Computed values

crystal	symmetry	method	volume per atom [Å^3/atom]
hexagonal PtAg	P-6m2, No. 187	hybrid DFT (HSE06)	16.1